Simulation summary

rock-salt ZrN (space group Fm-3m) by r2SCAN → unit-cell volume 96.44 Å³, number of formula units Z 4